Calculated properties

Calculations on YNi2Cu10 (Fmmm) with DFT-r2SCAN yield a unit cell volume (52 atoms) of 658.8 Å³.
With DFT-HSE06, we obtain for WMoPt4 (P4/mmm) a volume of the unit cell of 90.57 Å³ and a number of formula units Z of 1.
With DFT-r2SCAN, we obtain for La6Th2Ru13Os3 (R-3m) a unit cell volume (hexagonal axes, 72 atoms) of 1365 Å³ and a volume per atom of 18.96 Å³.
Calculations on AgRh7 (R-3m) with DFT-PBEsol yield a unit cell volume (hexagonal axes) of 332.4 Å³ and a number of atoms in the cell of 24.